DFT results

When RbMg(CO3)F (space group P-62m) is calculated with r2SCAN meta-GGA (remark: signs depend on the cell's orientation), the piezoelectric stress constant (e11) is 0.09 C m⁻². When HfI2Br2 (space group P2/c) is calculated with r2SCAN+rVV10 shifted to the HSE06 gap, the threshold energy for direct absorption of 1 per micrometer is 3.36 eV, the calculated E_onset − Eg is 0.14 eV, the threshold energy for direct absorption of 10 per micrometer is 3.77 eV, the direct optical absorption coefficient α at λ = 589 nm is 0.00 per μm and the ideal solar conversion efficiency of a 0.5 micron thick PV cell without phonon-assisted absorption is 1.8 %. We ran r2SCAN meta-GGA on thulium platinum antimonide (TmPtSb) (space group F-43m) and found that its average atomic basin volume of thulium from Bader analysis is 15.4 Å^3, its average atomic basin volume of platinum from Bader analysis is 26.0 Å^3 and its average atomic basin volume of antimony from Bader analysis is 27.6 Å^3. We ran r2SCAN meta-GGA on potassium trifluoroberyllate (KBeF3) (space group P212121) and found that its conduction-band effective mass is 0.62 mₑ. When potassium samarium iridium oxide (K2Sm2IrO7) (space group R-3c) is calculated with r2SCAN and HSE06, the centre of the most intense infrared absorption band is 384 cm^-1, the absolute infrared intensity of the most intense band is 2737 km/mol, the combined IR intensity of all vibrational modes is 9740 km/mol and the ωLO,max is 692 cm^-1. We ran r2SCAN meta-GGA on intermetallic Ni2Cu (space group Immm) and found that its n(Ni 3d) per atom summed over filled states is 8.8, its band center ε_3d − EF of occupied Ni states is -2.07 eV, its n(Cu 3d) per atom summed over filled states is 9.7 and its band center ε_3d − EF of occupied Cu states is -3.12 eV. We ran r2SCAN+rVV10 on thallium bismuth neptunium sulfide (Tl3BiNp2S6) (space group C2/m) and found that its nearest-neighbour Np–S distance is 2.81 angstrom, its nearest-neighbour Bi–S distance is 2.84 angstrom and its nearest-neighbour Tl–S distance is 3.20 angstrom. We ran r2SCAN+rVV10 on melt-quenched amorphous Si0.7Ca0.3O1.7 (remark: a learned potential made the glass; this method failed its lab check; its conductivities tend to be low) and found that its κAF at room temperature is 0.800 W/(m·K) and its heat diffusivity at room temperature is 0.426 mm²/s. We ran DFT (PBEsol) on Tl2MnGeCl6 (space group R-3) (remark: not the ground state) and found that its a-axis lattice constant is 7.172 angstrom, its c-axis lattice parameter is 17.11 angstrom, its D_calc is 4.896 g cm⁻³, its ⟨dNN⟩ is 2.629 angstrom and its minimum interatomic distance is 2.472 angstrom. We ran optB88-vdW on B19 MoRh ([100], [001] shear strain component = +3%) and found that its electronic density of states near the Fermi level (within about 0.2 eV) is 0.803 states/eV per atom, its mean Fermi velocity ⟨vF⟩ is 4.828 10⁵ m/s, its strain energy per atom is 4.483 meV atom⁻¹ and its shearing stress is 3.372 GPa. We ran MACE-MPA-0 (machine-learned potential) on HfSn2GeO8 (space group P2/m) and found that its bulk modulus B is 187 GPa. When Ta4Nb4Au (space group I4/mmm) is calculated with r2SCAN meta-GGA, the Nb quadrupolar coupling constant CQ (absolute value) is 51.6 MHz and the highest Nb NQR frequency is 8.54 MHz.